| Crystal | Symmetry | System | Theory | Remark | Result |
|---|---|---|---|---|---|
| Cd2SeTe | I-42d | - | r2SCAN+rVV10 | - | electron density of states mass 0.093 m_e; effective density of conduction states at 300 K 7.2e+17 per cm³; distance to the next conduction band 1.92 eV; hole mass 0.68 m_e; hole density of states mass 1.0 m_e; effective density of valence states at 300 K 2.6e+19 per cm³ |
| C12H12S4 | P21/c | under 3 GPa pressure | r2SCAN+D3(BJ) | - | hole mass (harmonic mean over directions) 0.658 m_e |
| Ag2S6Sc2Ti | P-31m | - | HSE06+SOC | - | undoped Seebeck coefficient (a, 600 K) 292 μV/K; undoped Seebeck coefficient (a, 900 K) 209 μV/K; undoped Seebeck coefficient (c, 600 K) 526 μV/K; undoped Seebeck coefficient (c, 900 K) 577 μV/K |
| AgAuO2 | Cmcm | - | optB86b-vdW | - | density of states within about 0.2 eV of the Fermi level 0.144 states/eV per atom |
| Ag8Al3La3 | C2/m | - | r2SCAN meta-GGA | - | unscreened plasma energy of free electrons 3.29 eV; least unscreened plasma energy over polarisations 2.63 eV; lowest plasmon 10.85 eV; plasmonic quality −ε1/ε2 at 633 nm 0.38; sunlight absorbed by an opaque piece 37 %; daylight through a 10 nm film 29 % |
| Zn(VO)2(PO4)2 | Fdd2 | - | HSE06 hybrid DFT | - | sizes of the largest moments within atomic spheres (V) 0.73 μB; sizes of the largest moments within atomic spheres (O) 0.10 μB |
| FeMoN2 | P63/mmc | (10-14) surface | r2SCAN meta-GGA | - | work function 4.2 eV |
| cubic indium phosphide | F-43m | Na atom occupying an In lattice site (Na_In) | DD-RSH-CAM | further charges may be stable | zero phonon line (electron capture at charge -1) 0.75 eV; relaxation energy (electron capture at charge -1) 0.25 eV; mean phonon energy (electron capture at charge -1) 20 meV; lower bound on the Huang Rhys factor (electron capture at charge -1) 12.3; classical barrier to nonradiative capture (electron capture at charge -1) 0.26 eV; emission peak if radiative (electron capture at charge -1) 0.50 eV |
| C15 Al2Sc | - | - | r2SCAN meta-GGA | - | plasma energy 4.2 eV; root mean square Fermi speed 0.46 ×10⁶ m/s; coupling weighted logarithmic mean phonon energy 26 meV; coupling weighted root mean square phonon energy 29 meV; lambda times mean square phonon energy 210 meV²; phonon energy below which half of lambda lies 26 meV |
| amorphous Zr18.18Al18.18O63.64 (at.%) | - | vacancy on the O site (V_O), mean value for the sites sampled | HSE06 hybrid DFT | this method missed its lab check; a learned potential made the glass | vertical level above valence band (charge -1 to 0) 3.85 eV; vertical level below conduction band (charge -1 to 0) 1.39 eV; vertical level above valence band (charge -2 to -1) 4.04 eV; vertical level below conduction band (charge -2 to -1) 1.22 eV |
| Al2O6W | P42/mnm | - | r2SCAN+rVV10 | - | volume 10 Å³/atom |
| CCoY2 | Immm | - | r2SCAN+rVV10 | - | elastic constant (C44) 37.9 GPa; elastic constant (C55) 44.1 GPa; elastic constant (C66) 21.7 GPa |
| rubidium hexachloroplumbate | Fm-3m | - | r2SCAN+rVV10 | without LO-TO splitting | highest zone-center phonon frequency 287 cm-1 |
| B6OsY2 | Pbam | - | r2SCAN meta-GGA | - | mean interband ε2 from 800 to 2500 nm 11 |
| GeTiO4 | Cc | - | GGA-PBEsol | - | calculated smallest direct gap 4.315 eV |
| BaGeSi3O9 | Ama2 | - | r2SCAN meta-GGA | - | shear modulus 73 GPa; Young's modulus 187 GPa |
| Na6AsPS8 | Pm | -2% uniaxial strain along [001] | GGA-PBEsol | doubtful | hole mass (harmonic mean over directions) 3.725 m_e |
| PtSiTi | Pnma | - | r2SCAN meta-GGA | - | mean on site force constant (Ti) 149 N/m; mean on site force constant (Pt) 207 N/m; mean on site force constant (Si) 214 N/m |
| As2TiZr | P-3m1 | (11-20) surface, 5.5 Å thick | HSE06 hybrid DFT | doubtful: it includes the strain energy of another functional's geometry | surface energy 1.5 J/m2 |
| Li4SrP2 | R-3m | Li on Sr's site | r2SCAN with HSE06 band edges | - | transition level above valence band (0/-1) 0.04 eV; transition level below conduction band (0/-1) 1.61 eV |
| Cl6NaNp | C2/m | - | r2SCAN+rVV10 | - | calculated layer band gap 0.94 eV; calculated layer least direct gap within one spin 0.95 eV; calculated layer band gap with spin-orbit coupling 0.94 eV |
| NiP3Ru4 | P63mc | - | r2SCAN meta-GGA | - | mean interband ε2 from 800 to 2500 nm 32 |
| Al2MnNi9 | P4/mmm | - | r2SCAN meta-GGA | - | colour CIELAB (L*) 84; colour CIELAB (a*) -1; colour CIELAB (b*) 4; colour CIELAB (C*) 4 |
| MoPt3 | Pm-3m | - | GGA-PBEsol | - | volume 15 Å³/atom |
| Ba2LaO6Ta | C2/m | vacancy on the O sublattice (V_O), Wyckoff position 8j (0.04, 0.27, 0.31) | DD-RSH-CAM | further charges may be stable | transition level above valence band (+2/+1) 4.48 eV; transition level below conduction band (+2/+1) 1.83 eV; transition level above valence band (+1/0) 5.20 eV; transition level below conduction band (+1/0) 1.11 eV |
| Ba4InO8Ta | Cmmm | electron carriers | r2SCAN+SOC | - | Seebeck coefficient at 600 K (doping 1e+18 per cm³) -583 μV/K; Seebeck coefficient at 600 K (doping 1e+19 per cm³) -388 μV/K; Seebeck coefficient at 600 K (doping 1e+20 per cm³) -213 μV/K; Seebeck coefficient at 600 K (doping 1e+21 per cm³) -85 μV/K |
| Ag11KO16V4 | Pbca | with r2SCAN cell and atomic positions | G₀W₀@r2SCAN, plus r2SCAN's shift by spin-orbit coupling | - | calculated band gap 2.1 eV |
| F4GaIn | C2/c | - | r2SCAN+rVV10 | - | electron mass (along [101]) 0.52 m_e; electron mass (along b) 0.57 m_e; electron mass (at 10° from [10−1]) 0.71 m_e |
| GaMg2Sn2 | Cmc21 | Sn-119 Moessbauer spectrometry | r2SCAN meta-GGA | - | mean isomer shift against CaSnO3 or SnO2 2.36 mm/s |
| Dy14In2O23(O2) | P1 | (-131) surface | r2SCAN meta-GGA | - | surface energy 1.1 J/m2 |
| zinc zirconate | Pnma | - | rigid-ion Morse (force field) | - | volume 12 Å³/atom |
| Ga2InLaPd2 | P-3m1 | - | r2SCAN meta-GGA | - | permittivity at 633 nm (ε1) -2.6; permittivity at 633 nm (ε2) 13 |